Computed values

Within HSE06 hybrid DFT, a neutral Zr vacancy in Zr3PdNiCuAl3 [P-6] (27-atom cell, from the pure elements) (remark: doubtful: it includes the strain energy of another functional's geometry) is found to have a defect formation energy of 3.56 eV.

Within r2SCAN meta-GGA, a neutral Si vacancy in SrSiO3 [Pm-3m] (Si-rich) is found to have a defect formation energy of 11.36 eV.

The point defect V_Mo[0] in ordered W0.875Mo0.125 [Im-3m] (Mo-rich) was studied in r2SCAN meta-GGA, where its defect formation energy equals 3.51 eV.

The point defect V_Al[0] in TaPtAl [F-43m] (24-atom cell, from the pure elements) was studied in DFT-LDA (remark: doubtful: it includes the strain energy of another functional's geometry), where its defect formation energy equals 4.59 eV.

Within r2SCAN meta-GGA, a neutral Sr vacancy in SrGa2O4 [P21/c] (site 4e at 0.46 0.74 0.15, Sr-rich) is found to have a defect formation energy of 10.92 eV.

Within DFT (PBEsol), the point defect Al_i[0] in CaAl2Si2 [P63/mmc] (30-atom cell, from the pure elements) is found to have a defect formation energy of 0.85 eV.

Within DFT (PBEsol), the point defect V_La[0] in LaRh4Ge2 [P42/mnm] (28-atom cell, from the pure elements) is found to have a defect formation energy of 3.97 eV.

The point defect N_i[0] in Mg2RhIn3 [Pmma] (24-atom cell, from the pure elements) was studied in r2SCAN meta-GGA, where its defect formation energy equals 1.35 eV.